Ag2SiSTe2 (Cmc21) by DFT (r2SCAN) => unit cell volume 646.2 Å³, number of atoms in the cell 24
thiourea (CH4N2S) phase VI (Pnma) by rVV10 => unit cell volume (96 atoms) 1006 Å³, volume per atom 10.48 Å³
face-centered cubic Pb by r2SCAN+rVV10 => conventional cell volume 121.6 Å³, number of atoms in the cell 4
GdHfH4 (P4/mmm) by DFT (r2SCAN) => volume of the conventional unit cell (Z = 1) 61.20 Å³
Ga3AlAs3Sb (R3m) by GFN1-xTB (tight binding) => conventional cell volume (hexagonal axes) 590.0 Å³, number of atoms in the cell 24, volume per atom 24.58 Å³
Ba2Au3Sb3O8 (R32) by PW91 => unit-cell volume (hexagonal axes) 798.5 Å³, number of atoms in the cell 48
Ba2N (R-3m) by DFT (r2SCAN) => cell volume V (hexagonal axes) 319.2 Å³, number of formula units Z 3, volume per atom 35.47 Å³
orthorhombic Ba2In2O5 by DFT (r2SCAN) => cell volume (Z = 4) 613.2 Å³
MgAs2 (I4_122) by r2SCAN+rVV10 => cell volume V (12 atoms) 286.3 Å³, volume per atom 23.86 Å³
CsTlRuH6 (F-43m) by DFT (PBEsol) => conventional cell volume (Z = 4) 460.1 Å³, volume per atom 12.78 Å³
Na4Cl3Br (I4/mmm) by DFT (PBE) => cell volume 385.5 Å³, number of formula units Z 2
Fe2Co4AlSi (P4/nmm) by DFT (PBEsol) => volume of the conventional unit cell (16 atoms) 174.7 Å³